Q: What does optB88-vdW give for chromium tantalum sulfide (CrTaS4) [P-6m2]?
A: The cell volume V (Z = 1) is 109.1 Å³.

Q: What does PBEsol give for Sr4Cd3Ga intermetallic [Pmm2]?
A: The cell volume V (Z = 1) is 261.3 Å³.

Task: estimate the r2SCAN+rVV10 result for C11H7Cl3N2O [P-1].
Answer: cell volume V (48 atoms) 564.0 Å³

Task: estimate the vdW-DF result for Hf2WS3Te3 [Cm].
Answer: cell volume V (18 atoms) 480.9 Å³ and volume per atom 26.72 Å³

Q: What does MACE-MPA-0 (machine-learned potential) give for Rb2SrZn2SeS3 [Cm]?
A: The cell volume V (18 atoms) is 508.7 Å³.

Task: estimate the PBEsol result for zirconium tantalum tin carbide (ZrTa2SnC2) [R3m].
Answer: cell volume V (hexagonal axes, 72 atoms) 1076 Å³

Q: What does r²SCAN give for BaLaFeBiO6 [Cm]?
A: The cell volume V is 285.2 Å³ and the number of atoms in the cell is 20.

Task: estimate the r²SCAN result for NiZnSn intermetallic [P4/nmm].
Answer: cell volume V (Z = 2) 98.10 Å³